Within DFT-r2SCAN, NiRuMo2 (space group Pmmm) is found to have a ρ(300 K) of 19.4 μΩ cm.